First-principles data

TaV3 (Fm-3m, #225) by DFT-r2SCAN -> formation energy per atom 0.0 eV atom⁻¹
V7Ag (Im-3m, #229) by PET-OMAD-S (machine-learned potential) -> formation energy per atom 0.2 eV atom⁻¹
Mg3Pd7Si4 (C2/m, #12) by DFT-r2SCAN -> formation energy per atom -0.6 eV atom⁻¹
KRb3Br4F4 (Amm2) by DFT-r2SCAN -> formation energy per atom -2.0 eV atom⁻¹
Ca3CuAl3Ge2 (P-62m, #189) by DFT-r2SCAN -> formation energy per atom -0.5 eV atom⁻¹
Sr2AgAlAs2Se (P2/m, #10) by DFT-HSE06 -> formation energy per atom -1.2 eV atom⁻¹
ZrRu6Si4 (P-6m2, #187) by AM05 -> formation energy per atom -0.6 eV atom⁻¹
Mn0.25V1.75O5 (Pmmn, #59), random mixed crystal by r2SCAN+rVV10 -> formation energy per atom -2.4 eV atom⁻¹
Tl4CeBi3S8 (R-3m, #166) by r2SCAN+rVV10 -> formation energy per atom -0.8 eV atom⁻¹
CsRb5Te3 (P3m1) by HSEsol -> formation energy per atom -1.1 eV atom⁻¹
CaPtSiGe2 (I4mm, #107) by PET-OMat-S (machine-learned potential) -> formation energy per atom -0.6 eV atom⁻¹
CdGaAlTe4 (I-4, #82) by r2SCAN+rVV10 -> formation energy per atom -0.5 eV atom⁻¹
Cs2NaTl3Br6 (C2/m, #12) by r2SCAN+rVV10 -> formation energy per atom -1.4 eV atom⁻¹
LiZrPdTl (F-43m, #216) by DFT-r2SCAN -> formation energy per atom -0.5 eV atom⁻¹
LaYIrO5 (Cm) by DFT-r2SCAN -> formation energy per atom -2.6 eV atom⁻¹
AgCuZrTe3 (C2/m, #12) by r2SCAN+rVV10 -> formation energy per atom -0.6 eV atom⁻¹